At the HSE06 level, an O vacancy in B$_{6}$O$_{18}$RhSr$_{6}$Y [R-3] (site 18f at 0.01 0.26 0.19) (remark: further charges may be stable) shows a double donor level (2+/+) above E$_{v}$ of 2.10 eV, a double donor level (2+/+) below E$_{c}$ of 2.29 eV, a donor level (+/0) above E$_{v}$ of 4.24 eV and a donor level (+/0) below E$_{c}$ of 0.15 eV.